Q: What does r²SCAN give for a random alloy of Al₀.₈₉₁Ga₀.₁₀₉As (space group F4̄3m)?
A: The average gallium–arsenic nearest-neighbour (NN) separation is 2.46 angstrom and the average aluminum–arsenic nearest-neighbour (NN) separation is 2.46 angstrom.

Q: What does r²SCAN give for a random alloy of NiPt0.25Fe0.75 (space group P4/mmm)?
A: The average nickel–platinum nearest-neighbour (NN) separation is 2.57 angstrom, the average nickel–iron nearest-neighbour (NN) separation is 2.54 angstrom, the average Pt–Pt nearest-neighbor distance is 2.70 angstrom, the average platinum–iron nearest-neighbour (NN) separation is 2.56 angstrom and the average Fe–Fe nearest-neighbor distance is 2.54 angstrom.

Task: estimate the r²SCAN result for a random alloy of Ti₁.₅Ta₀.₅AlC (space group P6₃/mmc).
Answer: average tantalum–carbon nearest-neighbour (NN) separation 2.14 angstrom and average titanium–carbon nearest-neighbour (NN) separation 2.12 angstrom

Task: estimate the r2SCAN+rVV10 result for a random alloy of CuAlS₀.₇₅Te₁.₂₅ (space group I4̄2d).
Answer: average copper–tellurium nearest-neighbour (NN) separation 2.57 angstrom, average copper–sulfur nearest-neighbour (NN) separation 2.34 angstrom, average aluminum–tellurium nearest-neighbour (NN) separation 2.60 angstrom and average aluminum–sulfur nearest-neighbour (NN) separation 2.31 angstrom

Task: estimate the r²SCAN result for a random alloy of Lu₀.₅Y₁.₅O₃ (space group Ia3̄).
Answer: average yttrium–oxygen nearest-neighbour (NN) separation 2.28 angstrom and average lutetium–oxygen nearest-neighbour (NN) separation 2.25 angstrom

Task: estimate the r2SCAN+rVV10 result for a random alloy of Mg₀.₃₇₁Hg₀.₆₂₉Te (space group F4̄3m).
Answer: average mercury–tellurium nearest-neighbour (NN) separation 2.83 angstrom and average magnesium–tellurium nearest-neighbour (NN) separation 2.78 angstrom

Task: estimate the r²SCAN result for a random alloy of Zr₀.₂₅Sc₀.₇₅B₁₂ (space group Fm3̄m).
Answer: average zirconium–boron nearest-neighbour (NN) separation 2.75 angstrom and average scandium–boron nearest-neighbour (NN) separation 2.75 angstrom

Task: estimate the r2SCAN+rVV10 result for a random alloy of TiS₁.₅₁₅Te₀.₄₈₅ (space group P3̄m1).
Answer: average titanium–tellurium nearest-neighbour (NN) separation 2.77 angstrom and average titanium–sulfur nearest-neighbour (NN) separation 2.42 angstrom

Q: What does r2SCAN+rVV10 give for a random alloy of PbS₀.₁₁₄Te₀.₈₈₆ (space group Fm3̄m)?
A: The average lead–tellurium nearest-neighbour (NN) separation is 3.24 angstrom and the average lead–sulfur nearest-neighbour (NN) separation is 3.07 angstrom.

Task: estimate the r2SCAN+U result for a random alloy of ZnAl₀.₇₅V₁.₂₅O₄ (space group I4₁/a).
Answer: average vanadium–oxygen nearest-neighbour (NN) separation 2.02 angstrom and average aluminum–oxygen nearest-neighbour (NN) separation 1.92 angstrom